DFT results

We ran DD-RSH-CAM on La on Hg's site in stannite Cu2HgGeS4 (I-42m) and found that its transition level above valence band (+1/0) is 1.44 eV and its transition level below conduction band (+1/0) is 0.00 eV.

We ran HSE on Tb substituting for Hg in Ag<sub>4</sub>HgGe<sub>2</sub>S<sub>7</sub> (Cc, monoclinic) (remark: 4f levels left out) and found that its transition level above valence band (+1/0) is 1.61 eV and its transition level below conduction band (+1/0) is 0.01 eV.

When Ti<sub>2</sub>VS<sub>6</sub> (P-1, triclinic) is calculated with r²SCAN+rVV10, the electrons per atom (filled shells, Ti 3d) is 2.7, the electrons per atom (filled shells, V 3d) is 3.7, the band centre from the Fermi level (filled shells, V 3d) is -2.76 eV, the electrons per atom (filled shells, S 3p) is 4.5 and the band centre from the Fermi level (filled shells, S 3p) is -3.08 eV.

When PtZnC<sub>4</sub>N<sub>4</sub> (P4<sub>2</sub>/mcm, tetragonal) (P = 3 GPa) is calculated with HSE06+BSE, the energy of the lowest bright exciton is 3.488 eV and the refractive index at 589 nm with excitons is 1.895.

We ran r²SCAN on Li7Si2B18 (Amm2) and found that its density is 1.97 g/cm³, its energy above competing phases is 93 meV/atom, its cohesive energy is 5.05 eV/atom and its states at Fermi level is 0.09 per eV per atom.

We ran TASK on MoSe<sub>2</sub> (R-3m, rhombohedral) (in the SnSe<sub>2</sub> lattice) and found that its density of states within about 0.2 eV of the Fermi level is 0.710 states/eV per atom, its spin polarisation near the Fermi level is 98.73 % and its largest spin moment on one atom is 2.350 μB.

When electrons in LuOBr (P4/nmm) is calculated with HSE06 + spin-orbit coupling, the highest power factor over relaxation time (300 K) is 4.2 ×10¹⁰ W/(m K² s), the highest power factor over relaxation time (600 K) is 14 ×10¹⁰ W/(m K² s) and the highest power factor over relaxation time (900 K) is 32 ×10¹⁰ W/(m K² s).

We ran HSE on Ba<sub>3</sub>LuSnTaO<sub>9</sub> (P3m1, trigonal) and found that its formation energy is -2.94 eV per atom.

When MgPb<sub>5</sub>SSe<sub>5</sub> (P2/m, monoclinic) (biaxial ε<sub>∥</sub> = +3%, (001) plane) is calculated with r²SCAN, the energy relative to the unstrained cell is 10.99 meV/atom and the mean in-plane stress, positive in tension is 2.061 GPa.

We ran r²SCAN on ZrTi<sub>2</sub>Au<sub>6</sub> (C2/m, monoclinic) and found that its net magnetic moment is 0.00 μB per atom.

When RbNb(AsO<sub>4</sub>)<sub>2</sub> (C2/m, monoclinic) is calculated with r²SCAN, the distance to the next valence band is 0.03 eV.

When the (1 1 0) face of MnGa<sub>2</sub>O<sub>4</sub> (C2/m, monoclinic) (5.7-Å-thick slab) is calculated with N12 (remark: not the ground state), the surface electron affinity is 3.66 eV.

When Li<sub>3</sub>YI<sub>6</sub> (C2, monoclinic) is calculated with r²SCAN+rVV10, the nearest neighbours (Li–I) is 2.92 Å and the nearest neighbours (Y–I) is 3.02 Å.

When the (1 0 0) face of CaCrP<sub>2</sub>O<sub>7</sub> (P-1, triclinic) (O-terminated, with O beneath) is calculated with r²SCAN+U, the filled surface states above valence top is 0.17 eV, the empty surface states below conduction bottom is 0.25 eV and the tensile surface stress averaged over directions is 2.0 N/m.

We ran r²SCAN+rVV10 on KNaNp<sub>2</sub>Br<sub>8</sub> (P-1, triclinic) and found that its net magnetic moment is 0.67 μB per atom.

We ran r²SCAN on Pt<sub>3</sub>Sb (I4/mmm, tetragonal) and found that its net magnetic moment is 0.00 μB per atom.

When Ag<sub>3</sub>TaS<sub>4</sub> (P-43m, cubic) (at T = 300 K) is calculated with r²SCAN+rVV10, the cubic forces at classical thermal displacements percent of harmonic is 19, the four phonon percent of heat carrying phonons scattering is 36 and the tunnelling percent of conductivity is 6.

When ML MoSSe (S side down)/Au (111) is calculated with r²SCAN+rVV10 with HSE06 band edges (remark: this method failed a lab check: a barrier's change between two contacts, against spectra), the electron barrier is 0.45 eV and the hole barrier is 1.497 eV.

When RuSn2 (I4/mcm) is calculated with r²SCAN, the field gradient Vzz (Ru) is -1.83 ×10²¹ V/m², the field gradient's asymmetry (Ru) is 0.00, the quadrupole coupling size (Ru) is 20.4 MHz, the highest NQR line (Ru) is 6.11 MHz, the field gradient Vzz (Sn) is -11.9 ×10²¹ V/m² and the field gradient's asymmetry (Sn) is 0.30.

When LaScAu4In2 (R-3m) is calculated with r²SCAN, the width of hyperbolic range is 0.00 eV and the mean interband ε2 from 800 to 2500 nm is 46.

We ran r²SCAN on Hf<sub>3</sub>Pd<sub>4</sub>Zn<sub>4</sub> (Immm, orthorhombic) and found that its states at the Fermi level per eV per atom of its element (Hf 5d) is 1.19, its states at the Fermi level per eV per atom of its element (Pd 4d) is 0.27 and its states at the Fermi level per eV per atom of its element (Zn 3d) is 0.011.

We ran r²SCAN with HSE06 band edges on H substituting for O in rutile SnO<sub>2</sub> (growth conditions giving the lowest defect formation energy) (remark: further charges may be stable) and found that its formation energy with Fermi level at valence band top (charge +1) is -0.79 eV and its formation energy with Fermi level at valence band top (charge 0) is 2.03 eV.

We ran r²SCAN on Nb5V (Cmmm) and found that its nearest neighbours (Nb–Nb) is 2.81 Å and its nearest neighbours (Nb–V) is 2.81 Å.

We ran GGA-PBEsol on In<sub>4</sub>AlPSb<sub>4</sub> (R3m, rhombohedral) and found that its lowest optical phonon at the zone centre (negative if imaginary) is 26.52 cm⁻¹.

We ran r²SCAN on Ca<sub>5</sub>Ag<sub>4</sub>Zn (P4/mmm, tetragonal) and found that its field gradient Vzz (Zn) is 0.66 ×10²¹ V/m², its field gradient's asymmetry (Zn) is 0.00, its quadrupole coupling size (Zn) is 1.95 MHz and its highest NQR line (Zn) is 0.585 MHz.

We ran r²SCAN on Ga<sub>3</sub>SiCN<sub>3</sub> (Pm, monoclinic) and found that its r2SCAN gap without the coupling is 3.04 eV.

When CaF (P4/nmm, tetragonal) is calculated with r²SCAN+rVV10, the shear modulus is 22.2 GPa, the Young's modulus is 56.4 GPa, the Poisson ratio is 0.27, the density is 2.30 g/cm³, the hydrostatic bulk modulus is 41.6 GPa and the universal anisotropy index is 0.42.

We ran r²SCAN on MnRh4ZnGa2 (P4/mmm) and found that its elastic constant (C11) is 337 GPa, its elastic constant (C12) is 113 GPa, its elastic constant (C13) is 160 GPa, its elastic constant (C33) is 292 GPa, its elastic constant (C44) is 113 GPa and its elastic constant (C66) is 67.8 GPa.

When the (1 0 0) face of Sc<sub>4</sub>AsTe<sub>3</sub> (I4/mmm, tetragonal) (8.5-Å-thick slab) is calculated with HSE (remark: doubtful: it includes the strain energy of another functional's geometry), the surface energy is 0.41 J/m².

We ran Tersoff (force field) on Ge<sub>3</sub>Si<sub>5</sub> (R3m, rhombohedral) (+1.6% axial strain along [0001] at fixed cross-section) (remark: without LO-TO splitting) and found that its highest zone-center phonon frequency is 504 cm⁻¹.

We ran r²SCAN on the (0 1 1) face of CuPdRhS<sub>4</sub> (Imma, orthorhombic) (terminated by a half-occupied layer of Pd, with Cu beneath) and found that its outer atoms move out from slab middle (Pd) is -0.21 Å.

We ran r²SCAN on Sr4Pt9Al24 (P-1) and found that its calculated band gap is 0.00 eV.